PBEsol+D3 run on Zn₂SeTe (R3m, rhombohedral) finished: volume of the conventional unit cell (hexagonal axes) = 291.4 Å³, number of formula units Z = 3, volume per atom = 24.28 Å³
PET-OMat-S+D3(BJ) (machine-learned potential) run on HgZn₅S₃Se₃ (P3m1, trigonal) finished: volume of the conventional unit cell (12 atoms) = 264.8 Å³
r²SCAN run on MnFe2Co3 (C2/m) finished: volume of the conventional unit cell (12 atoms) = 138.9 Å³
r²SCAN+rVV10 run on Cs2NaP7 (Cc) finished: volume of the conventional unit cell = 1258 Å³, number of atoms in the cell = 40
r²SCAN run on NaAl3Ti2O9 (R-3) finished: volume of the conventional unit cell (hexagonal axes) = 898.2 Å³, number of atoms in the cell = 90
rVV10 run on ScAu (Pm-3m) finished: volume of the conventional unit cell = 40.02 Å³, number of formula units Z = 1, volume per atom = 20.01 Å³
SevenNet-0 (machine-learned potential) run on Mo₆PtAl (Pm3̄, cubic) finished: volume of the conventional unit cell = 125.1 Å³, number of atoms in the cell = 8
r²SCAN+rVV10 run on LaCuP₂ (P4/nmm, tetragonal) finished: volume of the conventional unit cell = 150.3 Å³, number of atoms in the cell = 8, volume per atom = 18.79 Å³
r²SCAN+rVV10 run on Hf₃Te₄S (P3̄m1, trigonal) finished: volume of the conventional unit cell (Z = 1) = 214.6 Å³
r²SCAN+D4 run on ZnAs₂Te (R3m, rhombohedral) finished: volume of the conventional unit cell (hexagonal axes, Z = 3) = 299.6 Å³, volume per atom = 24.97 Å³
rev-vdW-DF2 run on AgSbTe₄ (Cmcm, orthorhombic) finished: volume of the conventional unit cell = 706.8 Å³, number of atoms in the cell = 24, volume per atom = 29.45 Å³
MS2 run on LiZn (P4/mmm, tetragonal) finished: volume of the conventional unit cell = 27.61 Å³, number of formula units Z = 1
r²SCAN+D3(BJ) run on TaNbS₄ (P3̄m1, trigonal) finished: volume of the conventional unit cell = 230.4 Å³, number of formula units Z = 2
MACE-MPA-0 (machine-learned potential) run on Ta₃Sb (Pm3̄n, cubic) finished: volume of the conventional unit cell (8 atoms) = 148.1 Å³
MACE-MPA-0+D3(BJ) (machine-learned potential) run on wurtzite InP (P63mc) finished: volume of the conventional unit cell (4 atoms) = 103.5 Å³
r²SCAN run on Ga₂Sn₂S₅ (Pna2₁, orthorhombic) finished: volume of the conventional unit cell = 871.9 Å³, number of formula units Z = 4, volume per atom = 24.22 Å³